Simulation summary

1. Nb2Ni (I4/mcm, #140): r²SCAN unit cell volume (Z = 4) 186.8 Å³
2. strontium orthogermanate (Sr2GeO4) (P2_1/c, #14): r²SCAN unit cell volume (28 atoms) 417.2 Å³, volume per atom 14.90 Å³
3. Al4PAs3 (Amm2): PET-OMat-S (machine-learned potential) unit cell volume 365.5 Å³, number of formula units Z 2
4. PbZn2Se2Te (Immm, #71): PET-OMAD-S (machine-learned potential) unit cell volume 283.7 Å³, number of formula units Z 2, volume per atom 23.64 Å³
5. Be2PN3 (Cmc2_1, #36): r2SCAN+rVV10 unit cell volume (Z = 4) 186.7 Å³
6. Li2Ca6Sc4O11 (P-3m1, #164): r²SCAN unit cell volume 298.5 Å³, number of formula units Z 1, volume per atom 12.98 Å³
7. ThNiCu (P-6m2, #187): r²SCAN unit cell volume 56.04 Å³, number of formula units Z 1, volume per atom 18.68 Å³
8. HfSi5C3Ge3 (P3m1): GGA-PBEsol unit cell volume 177.2 Å³, number of atoms in the cell 12
9. Mg2HgCdTe4 (R3m, #160): r2SCAN+rVV10 unit cell volume (hexagonal axes) 816.7 Å³, number of formula units Z 3
10. RbCuCoF7 (P2_1, #4): r2SCAN+U unit cell volume (Z = 2) 271.6 Å³
11. MgNi2IrC (P4/mmm, #123): r²SCAN unit cell volume (Z = 1) 59.05 Å³
12. Nb3HfV2GeSi2 (Amm2, #38): SevenNet-l3i5 (machine-learned potential) unit cell volume (18 atoms) 289.6 Å³